DFT results

With DFT (r2SCAN), we obtain for orthorhombic palladium monogermanide (ε_biax = -2.4% in the (001) plane) a longest Pd–neighbour distance in the first coordination sphere of 3.008 angstrom and an ε⊥ (normal to the (001) plane) of 2.750 %.